Computed values

At the rVV10 level, Tl2O (space group R-3m) shows a unit cell volume (hexagonal axes) of 429.9 Å³ and a number of formula units Z of 6.

At the r2SCAN level, FeCo4Mn (space group P6/mmm) (remark: doubtful) shows a volume of the conventional unit cell (6 atoms) of 70.21 Å³.

According to PBE, Ag5PS4Cl2 (space group Amm2, #38) has a conventional cell volume (Z = 2) of 531.5 Å³.

According to optB86b-vdW, barite-type PbSO4 has a unit-cell volume (Z = 4) of 319.2 Å³.

According to rigid-ion Morse (force field), CaSrGe2O6 (space group P4/mmm, #123) has a conventional cell volume (10 atoms) of 108.7 Å³ and a volume per atom of 10.87 Å³.

At the PBE level, CsLuSn2O6 (space group I-42m) shows a unit cell volume (Z = 2) of 284.3 Å³.

According to r2SCAN, Zr2IrPt3Si4 (space group P-4m2) has a cell volume of 159.6 Å³ and a number of formula units Z of 1.

According to PBE, α-ScHO2 has a volume of the unit cell (16 atoms) of 161.8 Å³ and a volume per atom of 10.11 Å³.

At the LDA level, Ruddlesden–Popper KLaTiO4 shows a volume of the unit cell (Z = 2) of 189.4 Å³.

At the r2SCAN+rVV10 level, Cs4TiS4 (space group P4_2/nmc, #137) shows a volume of the unit cell (18 atoms) of 656.1 Å³.

At the r2SCAN+D4 level, PbFeO(BO3) (space group Pnma, #62) shows a volume of the conventional unit cell (28 atoms) of 348.0 Å³ and a volume per atom of 12.43 Å³.

According to PET-MAD-S 1.6 (machine-learned potential), FrCsAgGaF6 (space group F-43m, #216) has a unit cell volume of 701.9 Å³ and a number of atoms in the cell of 40.

According to SOGGA11, antiperovskite Co3CuN has a volume of the unit cell (Z = 1) of 52.93 Å³.

According to r2SCAN+U, MnPdRuO6 (space group C2/c, #15) has a unit cell volume of 378.7 Å³ and a number of formula units Z of 4.

At the r2SCAN+U level, CaNiO3 (space group R-3) shows a unit-cell volume (hexagonal axes) of 335.1 Å³ and a number of atoms in the cell of 30.

According to r2SCAN, CaHo2Te3 (space group P-3m1, #164) has a volume of the conventional unit cell (6 atoms) of 177.7 Å³.